[SevenNet-l3i5 (machine-learned potential)] orthorhombic Ag3AuCa4P4 (space group #44): lowest zone-centre optic mode frequency (negative when imaginary) = -39.97 cm⁻¹
[GGA-PBEsol] tetragonal As4Pb2SiSn (space group #82) (remark: doubtful: it relaxed to a cell whose proportions differ from the given one's by over 8%): lowest zone-centre optic mode frequency (negative when imaginary) = 17.64 cm⁻¹
[HSE] orthorhombic AlF5Mn (space group #71), +2.4% biaxial strain parallel to (100), zero out-of-plane strain: lowest zone-centre optic mode frequency (negative when imaginary) = 94.40 cm⁻¹
[EAM (force field)] tetragonal Ag3Pd (space group #139): lowest zone-centre optic mode frequency (negative when imaginary) = 117.8 cm⁻¹
[GGA-PBEsol] monoclinic Al2As3PSr3 (space group #5): lowest zone-centre optic mode frequency (negative when imaginary) = 56.08 cm⁻¹
[PET-OMat-S (machine-learned potential)] orthorhombic AsGaIn4Sb4 (space group #44), 4.5 GPa: lowest zone-centre optic mode frequency (negative when imaginary) = 22.98 cm⁻¹
[PET-OMat-S (machine-learned potential)] rhombohedral Al2Ga3P2Sb3 (space group #160), shear strain of +6.75% between the [11-20] and [1-100] directions: lowest zone-centre optic mode frequency (negative when imaginary) = 33.11 cm⁻¹
[GGA-PBEsol] monoclinic AlGaP2 (space group #12), 2 GPa: lowest zone-centre optic mode frequency (negative when imaginary) = 67.51 cm⁻¹
[r²SCAN] orthorhombic Cu6S4Se4SnW (space group #44): lowest zone-centre optic mode frequency (negative when imaginary) = 48.64 cm⁻¹
[MACE-MPA-0 (machine-learned potential)] MgRh2In (space group Fm-3m): lowest zone-centre optic mode frequency (negative when imaginary) = 146.7 cm⁻¹
[r²SCAN] trigonal CaCu2Ga2Sc (space group #164): lowest zone-centre optic mode frequency (negative when imaginary) = 98.41 cm⁻¹
[GGA-PBEsol] hexagonal NbNiSi (space group #186): lowest zone-centre optic mode frequency (negative when imaginary) = 140.9 cm⁻¹, phonon-limited basal-plane resistivity at 300 K = 169.4 μΩ-cm, phonon contribution to the c-axis resistivity at 300 K = 40.99 μΩ-cm, λep = 0.463, electronic mean free path at T = 300 K = 2.526 nm
[CAM-B3LYP] trigonal GePb2Te3 (space group #164), 4 GPa: lowest zone-centre optic mode frequency (negative when imaginary) = -85.91 cm⁻¹
[PET-OMat-S (machine-learned potential)] orthorhombic CuLa2S5Sb (space group #46): lowest zone-centre optic mode frequency (negative when imaginary) = -26.11 cm⁻¹
[r²SCAN] RuAl2 (space group Fddd), -2% biaxial strain in the (001) plane: lowest zone-centre optic mode frequency (negative when imaginary) = 137.5 cm⁻¹
[SOGGA11] monoclinic HgSe2Zn (space group #8): lowest zone-centre optic mode frequency (negative when imaginary) = 27.24 cm⁻¹